First-principles data

Compound & Space group & Method & Result \\
\hline
triclinic Cl8 O2 P2 & P-1 & r²SCAN+D4 & unit-cell volume 316.0 Å³; number of formula units Z 1; volume per atom 26.33 Å³ \\
orthorhombic Ga1 Li1 S1 Te1 & I212121 & r²SCAN-L & unit-cell volume (Z = 4) 387.5 Å³; volume per atom 24.22 Å³ \\
Tl2Hg3Ge2Te8 & P222 & r²SCAN+rVV10 & unit-cell volume 500.4 Å³; number of atoms in the cell 15 \\
TbTh2Al6 & P6/mmm & DFT (r2SCAN) & unit-cell volume 207.8 Å³; number of atoms in the cell 9 \\
rhombohedral O6 Ta1 V3 & R3 & r²SCAN+U & unit-cell volume (hexagonal axes, 30 atoms) 324.6 Å³ \\
trigonal Al1 B3 In2 N6 & P3m1 & DFT-LDA & unit-cell volume (12 atoms) 127.3 Å³; volume per atom 10.61 Å³ \\
Bi3SbSe6 & R3m & GFN1-xTB (tight binding) & unit-cell volume (hexagonal axes, 30 atoms) 767.4 Å³ \\
tetragonal Ga4 Mg1 Sc5 & P4/mmm & DFT (r2SCAN) & unit-cell volume (10 atoms) 194.4 Å³ \\